DFT results

[r2SCAN with HSE06 band edges] Zn2TiO4 [P4_322], Zn_i (remark: further charges may be stable): no. of unpaired electrons for defect charge +2 = 0.00, no. of unpaired electrons for defect charge +1 = 1